## Y7PtBr12 in R-3
r2SCAN+rVV10 results
shortest Y–Pt bond length: 2.68 Å
shortest Y–Br bond length: 2.86 Å

## rhodium tantalum oxide RhTaO4 in I41md, #109
r2SCAN + SOC results
valence-band spin splitting: 0.00 meV
conduction-band spin splitting: 40 meV